{"formula": "CaSn2N2", "sg": "R-3m, No. 166", "xc": "r2SCAN+rVV10 and r2SCAN", "average longitudinal optical (LO) phonon energy [meV]": 60}
{"formula": "Sb", "sg": "Pm-3m", "xc": "r2SCAN+rVV10", "density of states at the Fermi energy including spin-orbit interaction [per eV per atom]": 0.46}
{"formula": "barium thioaluminate", "sg": "I422, No. 97", "xc": "r2SCAN", "theoretical density [g/cm³]": 2.94, "energy relative to competing phases [meV atom⁻¹]": 12, "atomisation energy per atom [eV atom⁻¹]": 4.73}
{"formula": "ZrGe2/InGaAs2(110) contact", "xc": "r2SCAN with HSE06 band edges", "remark": "this method failed a lab check: a barrier's change between two contacts on one III–V crystal; this method failed a lab check: a barrier's change between two nitrides or other such compounds on Si or Ge", "n-type barrier height [eV]": -0.163, "p-type barrier height [eV]": 0.682}
{"formula": "ScRh2IrB", "sg": "P4/mmm, No. 123", "xc": "r2SCAN", "interband imaginary permittivity ε″ at 0.5 eV": 25, "interband imaginary permittivity ε″ at 0.75 eV": 18, "interband imaginary permittivity ε″ at 1 eV": 11, "interband imaginary permittivity ε″ at 1.25 eV": 15, "interband imaginary permittivity ε″ at 1.5 eV": 23, "interband imaginary permittivity ε″ at 2 eV": 27}
{"formula": "Ge4As2Te7(0001)/Ca5P3O12F(11-20) interface", "xc": "r2SCAN+rVV10 with HSE06 band edges", "hole barrier from Ge4As2Te7 into Ca5P3O12F [eV]": 3.04, "electron barrier from Ca5P3O12F into Ge4As2Te7 [eV]": -4.34}
{"formula": "ordered Ba0.5Sr0.5AuP", "sg": "P-3m1, No. 164", "case": "on the lattice of BaSrAg2P2", "xc": "r2SCAN", "lowest zone-centre optic mode frequency (negative when imaginary) [cm^-1]": 53.05}
{"formula": "Cu2TiSn", "sg": "P6_3/mmc, No. 194", "xc": "r2SCAN", "reflection dip wavelength λ_dip [nm]": 390, "reflectance at the local minimum of the reflection spectrum [%]": 45}
{"formula": "Sr10As4O3", "sg": "I4/mmm", "xc": "r2SCAN+rVV10", "interband imaginary permittivity ε″ at 0.5 eV": 23, "interband imaginary permittivity ε″ at 0.75 eV": 11, "interband imaginary permittivity ε″ at 1 eV": 5.8, "interband imaginary permittivity ε″ at 1.25 eV": 2.3, "interband imaginary permittivity ε″ at 1.5 eV": 0.83, "interband imaginary permittivity ε″ at 2 eV": 0.22}
{"formula": "ordered Zn0.4Cd0.6Se0.1S0.1Te0.8", "sg": "P1, No. 1", "case": "+0.5% biaxial strain in the (001) plane", "xc": "PBEsol+D3", "theoretical band gap [eV]": 0.75}
{"formula": "(100) orthorhombic dicalcium silicide surface", "case": "outermost layer Ca, subsurface Ca", "xc": "r2SCAN", "E_CBM − E_SS (lowest unoccupied surface state) [eV]": 0.18, "scalar surface stress ½ Tr f (positive if tensile) [N/m]": 0.5}
{"formula": "Ni9AuSi2", "sg": "P4/mmm", "xc": "SevenNet-l3i5 (machine-learned potential)", "enthalpy of formation [eV atom⁻¹]": -0.25}
{"formula": "orthorhombic copper zinc silicon selenide", "case": "P substituting for Si", "xc": "HSE06", "trap level E_t − E_v (0/+) [eV]": 0.97, "trap depth E_c − E_t (0/+) [eV]": 0.78, "trap level E_t − E_v (-/0) [eV]": 1.26, "trap depth E_c − E_t (-/0) [eV]": 0.49}
{"formula": "Ag6CdTe4", "sg": "I-42m, No. 121", "xc": "r2SCAN+rVV10", "number of 5p electrons per tellurium atom in filled states": 4.8, "E_F-referenced center of mass of the occupied Te 5p partial DOS [eV]": -2.97}
{"formula": "CsTl2MoCl6", "sg": "P2_1/c, No. 14", "xc": "r2SCAN+U+rVV10", "average volume per atom [A^3/atom]": 30.6}
{"formula": "Zr6O3N", "sg": "R-3", "xc": "r2SCAN", "enthalpy of formation [eV atom⁻¹]": -2.16}
{"formula": "stillwellite-type PrGeBO5", "sg": "P31", "xc": "r2SCAN", "remark": "signs depend on the cell's orientation", "bare electronic contribution to r22 [pm/V]": -0.21, "bare electronic contribution to r51 [pm/V]": -0.20, "bare electronic contribution to r33 [pm/V]": 0.32, "bare electronic contribution to r11 [pm/V]": -0.36, "bare electronic contribution to r41 [pm/V]": 0.00, "bare electronic contribution to r13 [pm/V]": -0.21}
{"formula": "Be(0001) grown on Ge2Sb2Te5(0001)", "xc": "r2SCAN+rVV10", "remark": "this method failed a lab check: work of separation", "work of separation [J/m^2]": 0.40}
{"formula": "TiCoRhSi", "sg": "F-43m, No. 216", "xc": "r2SCAN", "R(450 nm) [%]": 51, "R(550 nm) [%]": 48, "R(633 nm) [%]": 47, "R(650 nm) [%]": 47}
{"formula": "SmMn(SeO3)2Cl", "sg": "P-1, No. 2", "xc": "r2SCAN+U", "stiffness matrix element C11 [GPa]": 118, "stiffness matrix element C12 [GPa]": 27.7, "stiffness matrix element C13 [GPa]": 36.1, "stiffness matrix element C22 [GPa]": 68.1, "stiffness matrix element C23 [GPa]": 30.1, "stiffness matrix element C33 [GPa]": 78.4}
{"formula": "Sc2OsPd", "sg": "P4/mmm, No. 123", "xc": "HSEsol", "theoretical band gap [eV]": 0.00}
{"formula": "Na2H4NiSe2O10", "sg": "P-1, No. 2", "case": "Te substituting for Se, 1 in 4", "xc": "r2SCAN+rVV10", "net spin magnetisation per cell [μ_B]": 4, "maximum site-projected spin moment [μ_B]": 1.717}
{"formula": "Nb12WMn3", "sg": "Fm-3, No. 202", "case": "double counting: fixed, bands: r2scan, kelvin: 600", "xc": "r2SCAN+DMFT at 600 K with a fixed double counting, paramagnetic", "energy gap from paramagnetic DMFT [eV]": 0.0, "largest equal-time local moment along one axis in DMFT [μ_B]": 2.52}
{"formula": "AgGa5Se8", "sg": "P-42m, No. 111", "xc": "r2SCAN+rVV10 shifted to the HSE06 gap", "refractive index at 589 nm (E ⊥ c)": 2.89, "refractive index along the c axis at 589 nm": 2.98}
{"formula": "CuMg3O4", "sg": "Cmmm, No. 65", "xc": "r2SCAN", "magnetic moment [μB/atom]": 0.00}
{"formula": "Sc5WRu6", "sg": "Cmmm, No. 65", "xc": "r2SCAN", "Sc 3d contribution to N(E_F) in states per eV per Sc atom": 0.27, "W 5d contribution to N(E_F) in states per eV per W atom": 0.45, "Ru 4d contribution to N(E_F) in states per eV per Ru atom": 0.31}
{"formula": "RbTi2Cl6", "sg": "C2/m, No. 12", "xc": "r2SCAN + SOC", "spin magnetization [T]": 0.14}
{"formula": "In3Ga2Al2As7", "sg": "R3m, No. 160", "case": "on the lattice of In3Ga2Al2Sb7", "xc": "PET-OMAD-S+D3(BJ) (machine-learned potential)", "lowest zone-centre optic mode frequency (negative when imaginary) [cm^-1]": 28.59}
{"formula": "Magnéli phase tetravanadium heptoxide", "xc": "r2SCAN+U", "number of 3d electrons per vanadium atom in filled states": 3.0, "V 3d-band center vs. VBM (occupied states) [eV]": -3.36, "number of 2p electrons per oxygen atom in filled states": 4.9, "O 2p-band center vs. VBM (occupied states) [eV]": -4.69}
{"formula": "InAl2CrS6", "sg": "C2/c, No. 15", "case": "at 300 K", "xc": "r2SCAN", "third-order force as a percentage of the second-order force for classical thermal displacements": 17, "4ph percentage of the scattering rate of heat-carrying modes": 9, "coherence contribution to lattice thermal conductivity in percent": 6}
{"formula": "K2Bi2O2SSe", "sg": "P4mm", "xc": "r2SCAN+D3(BJ)", "lowest zone-centre optic mode frequency (negative when imaginary) [cm^-1]": -57.99}
{"formula": "NdCoSi2", "sg": "Cmcm, No. 63", "xc": "r2SCAN", "plasma frequency ω_p [eV]": 4.4, "Fermi-surface rms of the electron group velocity [×10⁶ m/s]": 0.53, "N(E_F) for both spins [per eV per atom]": 0.46, "Eliashberg coupling constant λ": 0.59, "transport electron-phonon coupling constant": 0.61, "phonon energy at which the cumulative transport electron-phonon coupling reaches half its total [meV]": 14}